{"formula": "Mo1 Re1 S9 Te1 W3", "sg": "Cm", "xc": "rVV10", "cell volume (30 atoms) [Å³]": 585.3}